DFT results

We ran HSE06 hybrid DFT on chlorine incorporated on the oxygen site (ClO) in amorphous Y2O3 (remark: this method missed its lab check; a learned potential made the glass; only 2 of 6 sites gave a value) and found that its site-to-site standard deviation of the vertical transition level (0 → +1) relative to the valence band maximum is 0.25 eV.
We ran HSE06 hybrid DFT on an interstitial platinum atom (Pt_{i}) in amorphous Al2O3 (remark: this method missed its lab check; a learned potential made the glass; often inside a band) and found that its site-to-site standard deviation of the vertical transition level (+2 → +3) relative to the valence band maximum is 0.20 eV.